Calculated properties

compound  symmetry  method  remark  ratio of bulk to shear moduli (K/G)  speed of longitudinal sound waves [km/s]  transverse sound velocity [km/s]  vm [km/s]  θD [K]  amorphous limit of the lattice thermal conductivity [W m⁻¹ K⁻¹]
La2Pd6Ge  C2/m  r2SCAN  metallic, and in good metals electrons carry most of the heat  3.66  4.17  1.86  2.10  235  0.62
Cu10Zn4FeGe5S20  C2  r2SCAN  -  2.28  5.48  2.89  3.23  363  0.90
SrBiAs  P21/m  r²SCAN+rVV10  metallic, and in good metals electrons carry most of the heat  1.77  3.15  1.79  1.99  190  0.39
Pd2GeAs  Pmc21  r2SCAN  metallic, and in good metals electrons carry most of the heat  3.31  4.41  2.05  2.30  268  0.72